MS-B86bl predicts that orthorhombic BaP2O4H4 (space group Ccce) ([001] axis strained uniaxially by -1%) has a reciprocal of the direction-averaged inverse hole effective mass of 1.550 m_0.
LDA gives TiZr3SeTe7 (space group Pm) a density of electronic states g(E) within roughly 0.4 eV on either side of the Fermi level of 0.409 states/eV per atom.
r2SCAN + spin-orbit coupling predicts that monoclinic titanium tin fluoride TiSnF6 (space group P2/c) has a valence-band spin-splitting energy of 0.00 meV, a k-linear spin-splitting coefficient of the valence band of 0.00 eV Å, a spin-splitting energy ΔE (CB) of 0.00 meV and a conduction-band spin-splitting coefficient α of 0.00 eV Å.
r²SCAN predicts that tetragonal zinc tin sulfide Zn2SnS4 (space group P-42m) has a linear pressure coefficient of E_g of 22.2 meV/GPa, a calculated V(dE_g/dV) of -1.09 eV, a calculated dE_g^dir/d ln V of -1.09 eV and an incompressibility K of 49.2 GPa.
r2SCAN+U predicts that monoclinic CuCaTeO5 (space group C2/c) has an energy above the convex hull of 43 meV/atom, a ρ_calc of 5.17 g/cc and a ΔH_f (incl. SOC) of -1.698 eV/atom.
PET-OMAD-S (machine-learned potential) gives monoclinic Hg3PI3 (space group Pm) a wavenumber of the lowest-lying optical phonon at the Brillouin zone centre (negative if imaginary) of 17.63 cm^-1.
HSE gives trigonal barium copper zinc arsenide Ba3Cu2Zn2As4 (space group P-3m1) a calculated lowest direct bandgap of 0.42 eV, a calculated E_g^SOC of 0.36 eV and a calculated SOC-corrected minimum direct gap of 0.36 eV.
r2SCAN with HSE06 band edges gives Gd3Si5 deposited on InAs(100) (remark: this method failed a lab check: a barrier's change between two contacts on one III–V crystal; this method failed a lab check: a barrier's change between two nitrides or other such compounds on Si or Ge; 4f levels left out) an electron injection barrier of -0.703 eV and a hole injection barrier of 0.952 eV.
r²SCAN predicts that Li2Pt5Al (space group Immm) has a ρ_calc of 14.95 g/cc, an energy relative to the most stable decomposition products of 39 meV/atom, a cohesive energy of the solid of 5.10 eV/atom and a D(E_F) of 0.44 per eV per atom.
PBEsol+U gives CuFeP2O7 (space group P1) a longitudinal e_max of 0.28 C/m², a max. longitudinal piezo coefficient d of 4.3 pC/N, a largest piezoelectric shear constant d of 12.2 pC/N, an abs(d_h) of 0.2 pC/N, a piezoelectric voltage constant g_33 maximized over crystal orientation of 32.5 mV m/N and a highest thickness coupling coefficient k_t² of 0.3 %.
r²SCAN gives the (201) surface of Zr3NbC4 (space group Cmmm) a surface energy per unit area of 1.6 J/m2.
r²SCAN gives Sc5CS5 (space group C2/m) a bare conduction-electron plasma energy E_p of 2.95 eV, a minimum principal-axis bare plasma energy ħω_p,min of 2.67 eV, an energy of the lowest-lying plasmon of 1.15 eV, a transparency window width above the plasmon energy of 0.65 eV, an absorptance averaged over the solar spectrum in the opaque limit of 70 % and a luminous transmittance of a 10 nm thick film of 57 %.